Compound  Symmetry  Method  Largest clamped Pockels coefficient r [pm/V]  Largest clamped n³r [pm/V]  Clamped n³r over the permittivity along the field in the best direction [pm/V]
chalcopyrite MgSnAs2  I-42d  at 0 K, r²SCAN+rVV10  4.37  130.0  10.87